{"formula": "orthorhombic sodium rhodium niobium oxide NaRh2NbO6", "sg": "Pnma, No. 62", "xc": "r²SCAN+rVV10", "formation energy [eV per atom]": -1.82}